Computed values

1. diamond cubic elemental silicon: LDA cell volume (8 atoms) 156.5 Å³
2. Al(CO3)F in P-62c: r²SCAN cell volume (12 atoms) 148.1 Å³, volume per atom 12.34 Å³